* C12H15NO5S (space group P2_1, #4): r2SCAN+rVV10 shifted to the HSE06 gap direct optical absorption onset E_onset at 1 μm⁻¹ 5.44 eV, theoretical energy difference ΔE (absorption onset minus band gap) 0.00 eV, direct optical absorption onset E_onset at 10 μm⁻¹ 5.68 eV, direct-transition absorption coefficient α(589 nm) 0.00 per μm, ideal solar cell efficiency η (thickness L = 0.5 μm, direct absorption) 0.0 %
* Ir2Hf (space group I4_1/amd, #141): r2SCAN Re(ε) at 633 nm 13, ε2 at 633 nm 26
* orthorhombic VTmO3: r2SCAN+U maximal altermagnetic spin-splitting energy 0.13 eV, average altermagnetic (AM) splitting of opposite-spin bands 0.013 eV, energy of the lowest non-altermagnetic order relative to the lowest altermagnetic order 3.5 meV per magnetic atom
* CuPO3F·2H2O (space group P2_1/c, #14): HSE06 maximum absolute local magnetic moment on Cu (atomic-sphere integration) 0.79 μB
* CrB (space group Cmcm): PBE+D3 m_spin(Cr) 0.00 μB
* Al(100) [Fm-3m] grown on PbSe(100) [Fm-3m]: r2SCAN+rVV10 (remark: this method failed a lab check: work of separation) interface separation energy 0.69 J/m²
* Ti6Ir7Ga16 (space group Fm-3m): r2SCAN number of 3d electrons per titanium atom in filled states 2.9, occupied Ti 3d band centre relative to EF -1.40 eV, number of 5d electrons per iridium atom in filled states 8.1, occupied Ir 5d band centre relative to EF -3.10 eV, number of 4s electrons per gallium atom in filled states 1.0, occupied Ga 4s band centre relative to EF -7.38 eV
* ZrMnSrN3 (space group P2_1/m, #11): r2SCAN shifted to the HSE06 gap static refractive index n(0) 2.77, high-frequency relative permittivity 7.65, optical constant n at 589 nm 3.63, long-wavelength birefringence 0.639, Δn(589 nm) 1.687, direct optical absorption onset E_onset at 1 μm⁻¹ 1.99 eV
* NbAgSrO4 (space group C2/c, #15): r2SCAN net magnetization 0.00 μB per atom
* SrPdPt2Ga2 (space group P-3m1): r2SCAN Sr 4d PDOS at EF (states/eV/Sr atom) 0.36, Pd 4d PDOS at EF (states/eV/Pd atom) 0.26, Pt 5d PDOS at EF (states/eV/Pt atom) 0.18, Ga 4s PDOS at EF (states/eV/Ga atom) 0.076, Ga 4p PDOS at EF (states/eV/Ga atom) 0.41
* hexagonal BN, Va_N-Va_B complex: r2SCAN transition level ε(0/-) measured from the VBM 1.42 eV
* GaAgPd2 (space group P4/mmm, #123): r2SCAN incompressibility 145 GPa
* Ga2Co2Sr (space group Fddd, #70): r2SCAN average cobalt spin moment with its induced spin polarisation included 0.79 μB
* VCs2TeSe2 (space group C2/m, #12): r2SCAN asymptotic Curie temperature -277 K
* Sm2As4O9 (space group P-1): r2SCAN elastic tensor component C11 129 GPa, elastic tensor component C12 32.7 GPa, elastic tensor component C13 10.4 GPa, elastic tensor component C22 117 GPa, elastic tensor component C23 14.2 GPa, elastic tensor component C33 50.8 GPa
* Ca2FeZnN (space group P4/mmm): r2SCAN formation energy from the elements -0.49 eV atom⁻¹
* Ni3AlSi2 (space group P-3m1): r2SCAN bare plasma frequency ωpl 6.12 eV, Fermi-surface rms average of vF 8.40 ×10⁵ m/s, interconnect figure of merit ρλ 11.1 ×10⁻¹⁶ Ω m², minimum plasma frequency 5.73 eV, maximum Drude plasma frequency 6.31 eV, ρλ product along the best axis 10.6 ×10⁻¹⁶ Ω m²
* Zn2Pb4N2AsP (space group Pm, #6): r2SCAN formation energy from the elements 0.11 eV atom⁻¹
* VRb2O3 (space group Cmcm, #63): r2SCAN+U shifted to the HSE06 gap direct optical absorption onset E_onset at 1 μm⁻¹ 3.83 eV, theoretical energy difference ΔE (absorption onset minus band gap) 0.36 eV, direct optical absorption onset E_onset at 10 μm⁻¹ 3.89 eV, direct-transition absorption coefficient α(589 nm) 0.00 per μm, ideal solar cell efficiency η (thickness L = 0.5 μm, direct absorption) 0.3 %
* ScPa3N6 (space group Cmc21): r2SCAN formation energy from the elements -1.93 eV atom⁻¹
* Ca6N3IF2 (space group P-3m1, #164): HSE06 theoretical band gap 2.70 eV
* Fe2Rh6Ir (space group C2/m): r2SCAN theoretical band gap with SOC 0.00 eV
* AgLiCs2F4 (space group I-4, #82): r2SCAN m*_DOS (electrons) 0.60 m_0, effective density of states at the conduction band edge at 300 K 1.2e+19 cm^-3, gap to the next-higher conduction band 2.54 eV, density of states effective mass of holes 28 m_0, effective DOS Nv (T = 300 K) 3.6e+21 cm^-3, splitting of the top two valence bands 0.73 eV
* La2O3(110) [Ia-3] grown on CdZnTe2(100) [P-4m2] [zincblende (110)]: r2SCAN+rVV10 interface separation energy 0.47 J/m², shortest interatomic distance across the interface 1.87 angstrom, dipole potential step across the interface -1.61 eV
* Ga5ZnO8 (space group F-43m, #216): r2SCAN shortest Ga–O bond length 1.97 angstrom, shortest Zn–O bond length 1.99 angstrom
* Al3Ag7 (space group Pm, #6): r2SCAN Bader partial charge averaged over Ag sites -0.37 e, Bader partial charge averaged over Al sites 0.86 e
* MgZnSe2 (space group Pmn21): r2SCAN+rVV10 with HSE06 band edges p-type limit of EF − EV -0.07 eV, n-type doping limit (E_CBM − EF) -0.08 eV
* V2WMo2 (space group R-3m): r2SCAN a-axis plasma energy 6.3 eV, ħω_p,c 5.5 eV
* Zr7Hf2Sc (space group Immm, #71): r2SCAN Re(ε) at 633 nm -0.95, ε2 at 633 nm 24
* GeTa2O7 (space group Pnna, #52): r2SCAN+rVV10 calculated density 8.30 g/cc, energy relative to competing phases 78 meV/atom, cohesive energy Ec 6.75 eV atom⁻¹
* Sn5RhSr (space group P4/mmm, #123): r2SCAN (remark: metallic, and in good metals electrons carry most of the heat) bulk-to-shear modulus ratio 2.04, vl 3.78 km/s, transverse speed of sound 2.06 km/s, mean sound speed 2.30 km/s, Debye temperature (ΘD) 233 K, amorphous limit of the lattice thermal conductivity 0.51 W/m·K
* ZrHfC (space group C2/m, #12): r2SCAN shortest Hf–C bond length 2.28 angstrom, shortest Zr–C bond length 2.29 angstrom